Simulation summary

Mg3NF3 (Pm-3m), (100) surface, ending in MgF2 over Mg2NF, from the bulk band edges
functional: hybrid DFT (HSE06)
surface electron affinity: -0.1 eV

CaMgIn (P63/mmc)
functional: DFT (r2SCAN)
real part of the dielectric function at 633 nm: -9.5
ε2 at 633 nm: 16